crystal & symmetry & method & energy above the convex hull [meV per atom] & cohesion energy [eV per atom] & ρ [g cm⁻³] \\
\hline
In$_3$ScLi$_4$Si$_8$O$_{24}$ & #3 & r2SCAN & 1 & 5.86 & 3.80 \\